r2SCAN with spin–orbit coupling predicts that mobile electrons in orthorhombic BaLa2O4 (space group Cmcm) has a S (600 K, doping 1e+18 cm⁻³) of -552 uV/K, a S (600 K, doping 1e+19 cm⁻³) of -355 uV/K, a S (600 K, doping 1e+20 cm⁻³) of -170 uV/K and a S (600 K, doping 1e+21 cm⁻³) of -50 uV/K.
r2SCAN gives tetragonal ErTaIr6 (space group P4/mmm) a bulk modulus B0 of 282 GPa.
optB88-vdW predicts that tetragonal CaCoRuGe2 (space group I-4m2) has a DOS near EF (about ±0.2 eV) of 0.608 states/eV per atom.
HSE06 predicts that triclinic KNa3Ta4Si8O28 (space group P1) has a calculated minimum direct band gap of 6.01 eV and a calculated E_gap with SO coupling of 5.90 eV.
r2SCAN+rVV10 predicts that orthorhombic KCr2Te4 (space group Pmmn) has a G of 13 GPa and a Young's modulus of 33 GPa.
r2SCAN gives Ca4Ag3Au (space group P4/mmm) a free-carrier plasma energy without interband screening of 6.17 eV, a ħω of the lowest plasmon of 10.27 eV, a plasmonic quality factor −ε1/ε2 at 633 nm of 1.0, a solar absorptivity of the opaque material of 29 %, a daylight transmittance of a 10 nm film of 52 % and a spectral width of the hyperbolic regime of 0.00 eV.
rSCAN gives PdPtGe2 (space group Pmn21) a DOS near EF (about ±0.4 eV) of 0.269 states/eV per atom.
r2SCAN+rVV10 predicts that triclinic CdBr2Cl3 (space group P-1) has a bulk modulus B0 of 15 GPa.
r2SCAN predicts that orthorhombic HfTiW (space group Imma) has an interband contribution to ε2 at 0.5 eV of 118, an interband contribution to ε2 at 0.75 eV of 42, an interband contribution to ε2 at 1 eV of 31, an interband contribution to ε2 at 1.25 eV of 35, an interband contribution to ε2 at 1.5 eV of 28 and an interband contribution to ε2 at 2 eV of 24.
r2SCAN with spin–orbit coupling gives valence-band holes in hexagonal CsMo3Se3 (space group P63/m) (remark: The undoped crystal's own electrons and holes change the coefficient by 10 μV/K or more up to 10²⁰ per cm³ at 300 K, up to 10²⁰ at 600 K and up to 10²⁰ at 900 K, and the second set's often at heavier doping and lower temperature too. Those values, of which some even have their sign reversed, hang on the gap, and on giving electrons and holes the same relaxation time. r2SCAN usually makes a gap too narrow. HSE06 gives these bands a gap of 0.02 eV) a maximum PF/τ at 600 K of 0.82 ×10¹⁰ W/(m K² s) and a maximum PF/τ at 900 K of 0.060 ×10¹⁰ W/(m K² s).
r2SCAN predicts that the (01-12) surface of TiW4C5 (space group R-3m) has a work function φ of 4.53 eV.
r2SCAN+rVV10 shifted to the HSE06 gap predicts that C7H9BrCuN (space group C2/c) has a static refractive index n(0) of 1.82, an electronic contribution to the dielectric constant of 3.29, a n(589 nm) of 1.87, a birefringence in the long-wavelength limit of 0.228, a birefringence value (Δn) at λ = 589 nm of 0.258 and a direct absorption onset at α = 1 μm⁻¹ of 3.05 eV.